First-principles data

| formula | space group | method | unit cell volume [Å³] | number of formula units Z | volume per atom [Å³] |
|---|---|---|---|---|---|
| monoclinic Rb2Li2Cd2Se3S | C2 | PET-MAD-S 1.6 (machine-learned potential) | 529.4 | 2 | 26.47 |